According to r2SCAN+rVV10 with independent particles and HSE06's gap, monoclinic Sr(N<sub>3</sub>)Cl in P2<sub>1</sub>/m (gap: HSE06, wavelength: 589, thickness: 500) has an IPA optical dielectric constant of 3.51.